First-principles data

cubic Zr6AuBi (Pm-3)
functional: DFT-r2SCAN
elastic constant C11: 213 GPa
elastic constant C12: 62.2 GPa
elastic constant C44: 51.7 GPa

monoclinic C5H8S2 (P2_1/c)
functional: r2SCAN+rVV10
elastic constant C44: 6.0 GPa
elastic constant C55: 9.0 GPa
elastic constant C66: 8.6 GPa
elastic constant C15: 0.9 GPa
elastic constant C25: 1.2 GPa
elastic constant C35: 3.7 GPa

tetragonal Al2IrO6 (P4_2/mnm)
functional: DFT-r2SCAN
elastic constant C11: 341 GPa
elastic constant C12: 217 GPa
elastic constant C13: 154 GPa
elastic constant C33: 470 GPa
elastic constant C44: 135 GPa
elastic constant C66: 219 GPa

orthorhombic Zr3SiN (Cmcm)
functional: DFT-r2SCAN
elastic constant C11: 269 GPa
elastic constant C12: 126 GPa
elastic constant C13: 111 GPa
elastic constant C22: 249 GPa
elastic constant C23: 105 GPa
elastic constant C33: 335 GPa

K2SbO2(PO4) (Pnma)
functional: DFT-r2SCAN
elastic constant C11: 79.0 GPa
elastic constant C12: 28.5 GPa
elastic constant C13: 24.7 GPa
elastic constant C22: 182 GPa
elastic constant C23: 14.8 GPa
elastic constant C33: 55.7 GPa

monoclinic Ca3YMn4O12 (Pm)
functional: r2SCAN+U
elastic constant C46: 1.8 GPa

cubic ZrPdAuIn (F-43m)
functional: DFT-r2SCAN
elastic constant C11: 155 GPa
elastic constant C12: 141 GPa
elastic constant C44: 64.3 GPa

orthorhombic Cs2MoS4 (Pnma)
functional: r2SCAN+rVV10
elastic constant C11: 29.7 GPa
elastic constant C12: 9.9 GPa
elastic constant C13: 10.5 GPa
elastic constant C22: 35.2 GPa
elastic constant C23: 9.9 GPa
elastic constant C33: 28.9 GPa